Calculated properties

Task: estimate the r²SCAN+rVV10 with HSE06 band edges result for AgI(110) [F-43m] on HgCdTe2(100) [P-4m2] [zincblende (110)], lattice match 2 (remark: not checked against measurements).
Answer: valence band offset of AgI with respect to HgCdTe2 -0.61 eV and conduction band offset of AgI with respect to HgCdTe2 1.23 eV

Q: What does r²SCAN give for trigonal Sc35FeSb18P18 (P3m1) (remark: the magnetic order is undecided)?
A: The net magnetization is 0.05 μB/atom.

Task: estimate the r²SCAN+U result for cubic K4SrNp3O12 (Im-3m).
Answer: number of 3p electrons per potassium atom in filled states 6.0, K 3p-band center vs. VBM (occupied states) -11.96 eV, number of 6d electrons per neptunium atom in filled states 1.7, Np 6d-band center vs. VBM (occupied states) -3.01 eV, number of 5f electrons per neptunium atom in filled states 3.6 and Np 5f-band center vs. VBM (occupied states) -1.29 eV

Task: estimate the r²SCAN result for MgIrCuSn (F-43m).
Answer: imaginary dielectric function ε2 (interband only) at 0.5 eV 41, imaginary dielectric function ε2 (interband only) at 0.75 eV 32, imaginary dielectric function ε2 (interband only) at 1 eV 11, imaginary dielectric function ε2 (interband only) at 1.25 eV 6.8, imaginary dielectric function ε2 (interband only) at 1.5 eV 4.4 and imaginary dielectric function ε2 (interband only) at 2 eV 7.0